Computed values

| compound | symmetry | method | result |
|---|---|---|---|
| zinc-blende Si0.5Ge0.5 | - | PBEsol | unit-cell volume (8 atoms) 169.9 Å³; volume per atom 21.24 Å³ |
| ScNi2 | Fd-3m | LDA | cell volume 304.5 Å³; number of atoms in the cell 24 |
| Li2Sn2S3 | P-1 | r²SCAN+rVV10 | unit cell volume 331.0 Å³; number of atoms in the cell 14; volume per atom 23.64 Å³ |
| La4Sn3 | I-43d, no. 220 | MACE-MPA-0 (machine-learned potential) | conventional cell volume 938.7 Å³; number of atoms in the cell 28 |